Calculated properties

compound  space group  theory  result  experimental value
BaAg2InGa  Imm2, No. 44  r2SCAN meta-GGA  ωp 4.26 eV; rms band velocity at the Fermi level 6.95 ×10⁵ m/s; electrical resistivity times electron MFP 20.2 ×10⁻¹⁶ Ω m²; lowest plasma frequency ωp 3.94 eV; maximum Drude plasma frequency 4.51 eV; product of bulk resistivity and mean free path (ρ0λ) along the optimal axis 17.3 ×10⁻¹⁶ Ω m²  -
B33 ZrNi  Cmcm  r2SCAN meta-GGA  binding energy per atom relative to free atoms 5.61 eV atom⁻¹  cohesive energy = 5.88 eV per atom (B33 (CrB type))